Calculated properties

MgCdSe₂ in R3m, no. 160 by r²SCAN+rVV10 → unit cell volume (hexagonal axes) 326.4 Å³, number of formula units Z 3
RbOsHBr₆ in P1, no. 1 by r²SCAN+rVV10 → unit-cell volume (Z = 1) 272.2 Å³, volume per atom 30.25 Å³
SrCa4O5 in I4/m by HSE06 hybrid DFT → unit cell volume 289.8 Å³, number of atoms in the cell 20
NaLiVO₂ in Cm, no. 8 by MACE-MPA-0 (machine-learned potential) → cell volume (10 atoms) 137.8 Å³, volume per atom 13.78 Å³
TiTaAl2 in Cmmm by SevenNet-0 (machine-learned potential) → volume of the unit cell 131.8 Å³, number of atoms in the cell 8
CeCu3Cr4O12 in Im-3 by r²SCAN+U → conventional cell volume 389.6 Å³, number of atoms in the cell 40
Fe6CoNiB8 in Pm by MACE-MPA-0 (machine-learned potential) → volume of the conventional unit cell (Z = 1) 124.7 Å³
Ti₂AlC in R3m, no. 160 by SevenNet-l3i5 (machine-learned potential) → unit cell volume (hexagonal axes, 12 atoms) 168.2 Å³